Computed values

Calculations on the point defect V(O)^{0} in Ba2PbZrO6 in R-3 with r2SCAN with the RPA's correction yield a RPA-corrected E_f(V_O) of 3.62 eV.
Calculations on K on AlGaSb2(110) with r2SCAN with HSE06 band edges (remark: this method failed a lab check: a barrier's change between two contacts on one III–V crystal; this method failed a lab check: a barrier's change between two nitrides or other such compounds on Si or Ge) yield a barrier height Φ_Bn of 0.24 eV and a barrier height Φ_Bp of 0.61 eV.
With DFT (r2SCAN), we obtain for La3Cu2Al3 in Cmcm (remark: metallic, and in good metals electrons carry most of the heat) a ratio of bulk to shear moduli (K/G) of 1.81, a longitudinal acoustic velocity of 3.86 km s⁻¹, a shear-wave speed c_s of 2.17 km s⁻¹, a mean acoustic wave velocity of 2.42 km s⁻¹, a Debye temperature of 253 K and a κ_min of 0.56 W m-1 K-1.
With r2SCAN+rVV10, we obtain for a film of Ta4AlC3(0001) on GeSb2Te4(0001) a minimum interfacial distance of 2.75 Å and a potential step due to the interface dipole of 0.739 eV.
With r2SCAN+D3(BJ)-ATM, we obtain for InGaAl4P2As4 in Cm (+3% biaxial strain in the (100) plane, other dimensions held) an ε_∞ (isotropic average) of 9.144 and a polarization-averaged long-wavelength refractive index of 3.024.
With r2SCAN+rVV10, we obtain for Ba4Se3S in R-3m (for T = 300 K) a phonon thermal conductivity of 5.7 W m-1 K-1, an isotope-pure lattice thermal conductivity (LTC) of 5.7 W m-1 K-1, a lattice thermal conductivity κ_L for 100 nm grains of 3.8 W m-1 K-1, a lattice thermal diffusivity α_L of 4.9 mm²/s, an isochoric heat capacity Cv of 1.15 MJ/(m³ K) and an anharmonic phonon linewidth as a percentage of phonon frequency (weighted by heat capacity) of 1.3.
With r2SCAN+rVV10, we obtain for KGaTe2 in I4/mcm a total (electronic + ionic) dielectric constant of 10.1.
With r2SCAN with HSE06 band edges, we obtain for the point defect Ba(Rb) in monoclinic RbTaO3 (4i, frac. coords. 0.34 0 0.26, growth conditions minimizing the defect's E_form) (remark: further charges may be stable) a formation energy at the VBM for charge state +1 of -3.47 eV.
With r2SCAN+rVV10 with HSE06 band edges, we obtain for interstitial Li in o'-P2O5 in Pnma (in the growth that favours it most) a formation energy at the VBM for charge state +1 of -2.66 eV.
Calculations on SnPbGe3Si3 in Pm with DFT (r2SCAN) yield a cell volume per atom of 25.1 Å^3/atom.
With r2SCAN with HSE06 band edges, we obtain for the point defect La(Hg) in Ag4HgGe2S7 in Cc a trap level E_t − E_v (1−/1+) of 1.45 eV and a trap depth E_c − E_t (1−/1+) of 0.18 eV.
With DFT (r2SCAN), we obtain for Ti2WNi in P4/mmm a DOS at the Fermi level (SOC included) of 0.83 per eV per atom and a cohesive energy E_c including the spin-orbit interaction of 5.54 eV atom⁻¹.
Calculations on NaSi17 type-II silicon clathrate with DFT (r2SCAN) yield an average Bader volume of Na of 14.2 Å^3 and an average Bader volume of Si of 22.1 Å^3.
Calculations on PdAg2 in C2/m with DFT (r2SCAN) yield a plasma frequency of 6.69 eV, a root-mean-square Fermi velocity of 9.98 ×10⁵ m/s, a resistivity–mean free path product (ρλ) of 11.1 ×10⁻¹⁶ Ω m², a min. plasma freq. of 6.44 eV, a largest intraband plasma frequency of 6.97 eV and a resistivity–mean free path product along the best axis of 9.52 ×10⁻¹⁶ Ω m².
With r2SCAN+rVV10, we obtain for non-crystalline Zr0.81Y0.19Ox (remark: a learned potential made the glass) a minimum thermal conductivity at 300 K (Cahill-Pohl model) of 1.0 W m-1 K-1, a κ_min (Cahill-Pohl, high-T limit) of 1.2 W m-1 K-1, a longitudinal acoustic velocity of 5.87 km s⁻¹ and a shear sound velocity of 3.03 km s⁻¹.
Calculations on Sc5Ni4Ge4Si2 in Immm with DFT (r2SCAN) yield a ħω_p (intraband, unscreened) of 2.08 eV, a minimum Drude plasma frequency over polarization directions of 1.51 eV, a lowest-energy plasmon of 17.02 eV, a solar absorptivity of the opaque material of 49 %, a daylight transmission at 10 nm thickness of 24 % and a hyperbolic bandwidth of 0.00 eV.